Calculated properties

At the HSE12 level, neutral Va_S (site 2 of 7) in a sheet of Hf₄S₇Se (supercell of 36 atoms) shows an electron affinity of 4.62 eV.
At the r²SCAN level, the (11-1) surface of Tl4Si5O12 [C2/c] (ending in Tl (out of TlSi) over O, O, 2 O, Si (out of TlSi) and Tl, from the bulk band edges) shows a surface electron affinity of 2.31 eV.
According to HSE, the (001) facet of monoclinic ScGa₇N₈ [Cm, monoclinic] (top layer Ga₂N₂, then Ga₂N₂ and Ga₂N₂, from the bulk band edges) has a surface electron affinity of 3.36 eV.
At the r²SCAN level, the (010) surface of Y4TiO4Se4 [C2/m] (ending in Se (out of Y4TiO4Se4) over Y4TiO4Se3 (out of Y4TiO4Se4) and Y4TiO4Se4, from the bulk band edges) shows a surface electron affinity of 5.11 eV.
According to r2SCAN+rVV10, the (100) facet of orthorhombic HfSnGe₂O₈ [Cmmm, orthorhombic] (slab thickness = 9.7 Å) has a surface electron affinity of 6.71 eV.
At the HSE level, the (0001) facet of rhombohedral Al₄C₃ (top layer Al, then C, from the bulk band edges) shows a surface electron affinity of 2.32 eV.
According to r2SCAN+rVV10, the (100) facet of monoclinic Ag₂HgGeTe₂Se₂ [C2, monoclinic] (top layer Ag, then Te, from the bulk band edges) has a surface electron affinity of 4.68 eV.
According to HSE, the (110) facet of orthorhombic CaNb₂O₄ [Pbcm, orthorhombic] (top layer 2 Nb, then 4 O and Ca, from the bulk band edges) has a surface electron affinity of 1.84 eV.
At the r2SCAN+rVV10 level, the (-111) surface of C11H11NO5Zn [P-1] (ending in 3 H over OH3, from the bulk band edges) shows a surface electron affinity of 2.85 eV.
According to LDA, a free-standing 2D crystal of monoclinic CrSeI [P2₁/m, monoclinic] (2-layer slab) has a surface electron affinity of 4.68 eV.
According to r²SCAN, the (101) surface of Au2O3 [Fdd2] (ending in O over Au, from the bulk band edges) has a surface electron affinity of 5.57 eV.
At the HSE06+D3 level, a free-standing 2D crystal of hexagonal In₂SeS [P6₃mc, hexagonal] (1 monolayer) (remark: doubtful) shows a surface electron affinity of 4.22 eV.
At the r2SCAN+U level, the (110) facet of β-CoB₄O₇ (top layer BO, then 3 O, from the bulk band edges) shows a surface electron affinity of 3.09 eV.
According to r²SCAN, the (010) facet of orthorhombic Ga₂TaSbO₈ [Cmmm, orthorhombic] (top layer 2 O, then Ga₂TaSbO₄, from the bulk band edges) has a surface electron affinity of 5.33 eV.
According to rMS-RPBEl, a free-standing 2D crystal of trigonal NiRe₂O₈ [P3̄m1, trigonal] (1 monolayer) has a surface electron affinity of 5.19 eV.
At the HSE level, the (001) facet of orthorhombic Pb₆O₄(BO₃)(NO₃) [Pmmn, orthorhombic] (top layer 2 O, then N, from the bulk band edges) shows a surface electron affinity of 2.95 eV.